DFT results

compound  space group  theory  remark  result
BiIn$_{3}$Te  P2$_{1}$/m  r2SCAN+rVV10  -  unit cell volume (Z = 2) 318.5 Å³; volume per atom 31.85 Å³
fergusonite LaNbO4  C2/c  r²SCAN  -  unit-cell volume 335.3 Å³; number of atoms in the cell 24; volume per atom 13.97 Å³
α-molybdenum trioxide  -  revTPSS  it relaxed far from the starting structure  unit cell volume (Z = 4) 257.4 Å³
Na$_{3}$S$_{4}$U  Cmmm  r²SCAN  -  cell volume V 362.4 Å³; number of formula units Z 2; volume per atom 22.65 Å³
Cr$_{2}$MoO$_{8}$W  C2  r²SCAN  -  cell volume V 337.4 Å³; number of atoms in the cell 24
Co$_{2}$PdTa$_{2}$  P4/mbm  r²SCAN  -  unit cell volume 141.5 Å³; number of atoms in the cell 10
CrRuTaZr  P4mm  WC  -  cell volume (4 atoms) 63.23 Å³
lanthanum gallate (LaGaO$_{3}$)  Imma  PBE  -  volume of the unit cell 244.0 Å³; number of atoms in the cell 20; volume per atom 12.20 Å³
Au$_{4}$FN  P$\bar{4}$3m  PW91  -  volume of the conventional unit cell 115.6 Å³; number of atoms in the cell 6; volume per atom 19.27 Å³
AlAsPTl  Cc  WC  -  cell volume (16 atoms) 395.0 Å³
Al$_{2}$AsIn$_{4}$P$_{5}$  Pm  PBEsol  -  conventional cell volume (Z = 1) 288.2 Å³
PtSiS  Pca21  SevenNet-0+D3(BJ) (machine-learned potential)  -  cell volume (Z = 4) 191.9 Å³
niobium diselenide (NbSe$_{2}$)  R$\bar{3}$m  rev-vdW-DF2  -  cell volume V (hexagonal axes, 9 atoms) 202.8 Å³
Al$_{5}$Cu$_{3}$Ru$_{2}$  C2/m  PET-MAD-S 1.6 (machine-learned potential)  -  unit-cell volume 259.7 Å³; number of formula units Z 2
F$_{3}$FeNiO  Amm2  PBE  -  volume of the conventional unit cell (Z = 2) 136.9 Å³
Ga$_{3}$N$_{6}$Sc$_{2}$Y  Cm  PBE  -  cell volume (Z = 2) 280.3 Å³
Sb$_{3}$Sc$_{4}$Te  P6$_{3}$/mmc  r2SCAN+rVV10  -  cell volume V 403.2 Å³; number of atoms in the cell 16; volume per atom 25.20 Å³
IrMg$_{4}$Y$_{9}$  P6$_{3}$/mmc  r²SCAN  -  cell volume V (Z = 2) 805.0 Å³
Co$_{2}$In$_{3}$Ni  P4/mmm  PBEsol  -  unit cell volume (Z = 1) 88.25 Å³
FeAs2O6  P-31m  r2SCAN+U  -  unit cell volume 91.62 Å³; number of formula units Z 1
HfNb$_{15}$O$_{80}$V$_{15}$W  Pm  r²SCAN  -  cell volume V 1856 Å³; number of atoms in the cell 112
ordered Hf$_{0.25}$Ti$_{0.75}$N  Cmmm  PBE  -  cell volume V (32 atoms) 326.8 Å³; volume per atom 10.21 Å³
rocksalt titanium nitride  Fm$\bar{3}$m  CHGNet 0.3.0 (machine-learned potential)  -  conventional cell volume 76.64 Å³; number of formula units Z 4; volume per atom 9.580 Å³
La2In2BiSb3  Pm  r2SCAN+rVV10  -  volume of the conventional unit cell 238.9 Å³; number of formula units Z 1
antimony trioxide (Sb$_{2}$O$_{3}$)  P6$_{3}$mc  PBEsol  -  unit cell volume (Z = 4) 270.2 Å³; volume per atom 13.51 Å³
La2Bi  I4/mmm  r²SCAN  -  cell volume V (12 atoms) 412.2 Å³
SiTi$_{2}$  I4/mcm  HSE06  -  volume of the conventional unit cell 183.1 Å³; number of atoms in the cell 12; volume per atom 15.26 Å³
ThCuAl  P63mc  r²SCAN  -  volume of the conventional unit cell 129.2 Å³; number of formula units Z 2; volume per atom 21.54 Å³
Ag4Au7Ga  P-1  r²SCAN  -  conventional cell volume 221.8 Å³; number of atoms in the cell 12; volume per atom 18.48 Å³
AsCa$_{4}$Cl$_{5}$  P$\bar{3}$m1  r²SCAN  -  conventional cell volume (40 atoms) 1142 Å³; volume per atom 28.55 Å³
CoSn  Pm$\bar{3}$m  M06-SX  -  unit cell volume 31.62 Å³; number of formula units Z 1
AsPdY  Pnma  PBEsol  -  volume of the unit cell 223.0 Å³; number of formula units Z 4